First-principles data

We ran DFT-PBEsol on BaBe2P2 (I4/mmm) and found that its lowest zone-center optical phonon frequency (negative if imaginary) is 108.6 cm-1.
When HoTl$_{2}$RbCl$_{6}$ (R3) is calculated with r2SCAN+rVV10, the ab-plane hole mass is 3.9 m_e and the hole effective mass along the c axis is 3.9 m_e.
When Au3Ta7O19 (P63/m) is calculated with DFT-HSE06, the computed band-gap energy is 2.19 eV.
We ran rSCAN on AlCu$_{2}$Ir (F-43m) (remark: doubtful: it includes the strain energy of another functional's geometry) and found that its heat of formation is -0.33 eV per atom.